Task: estimate the r2SCAN+SOC result for TaSi (Pnma, orthorhombic).
Answer: cell volume 121.1 Å³ and number of formula units Z 4

Q: What does r²SCAN give for La<sub>4</sub>GeP<sub>2</sub> (Cmcm, orthorhombic)?
A: The cell volume (Z = 4) is 843.5 Å³ and the volume per atom is 30.13 Å³.

Q: What does r²SCAN give for HfFe<sub>6</sub>Si<sub>4</sub>P<sub>2</sub> (Immm, orthorhombic)?
A: The cell volume (Z = 2) is 316.7 Å³.

Q: What does GGA-PBEsol give for Nb<sub>5</sub>Pb (Cmmm, orthorhombic)?
A: The cell volume is 220.5 Å³ and the number of atoms in the cell is 12.

Task: estimate the r²SCAN result for CeFe2GeN (No. 63).
Answer: cell volume (20 atoms) 298.0 Å³

Q: What does PET-OMAD-S (machine-learned potential) give for rhombohedral lanthanum gallium oxide (R-3c, rhombohedral)?
A: The cell volume (hexagonal axes, 30 atoms) is 358.4 Å³.

Q: What does GGA-PBE give for titanium digermanide (P6/mmm, hexagonal)?
A: The cell volume is 50.41 Å³ and the number of atoms in the cell is 3.

Q: What does PET-OMat-S+D3(BJ) (machine-learned potential) give for rock-salt rubidium chloride (Fm-3m, cubic)?
A: The cell volume (8 atoms) is 286.0 Å³.

Q: What does r²SCAN give for Y<sub>5</sub>N (R-3m, rhombohedral)?
A: The cell volume (hexagonal axes, Z = 3) is 489.1 Å³ and the volume per atom is 27.17 Å³.

Task: estimate the r²SCAN result for YNiSi (P-6m2, hexagonal).
Answer: cell volume (Z = 1) 54.57 Å³ and volume per atom 18.19 Å³

Q: What does PBE+D3(BJ) give for In<sub>3</sub>GaP<sub>4</sub> (P-43m, cubic)?
A: The cell volume is 195.0 Å³, the number of formula units Z is 1 and the volume per atom is 24.37 Å³.

Task: estimate the r2SCAN+rVV10 result for BaAl<sub>2</sub>Te<sub>2</sub>Se<sub>2</sub> (Cccm, orthorhombic).
Answer: cell volume (28 atoms) 900.2 Å³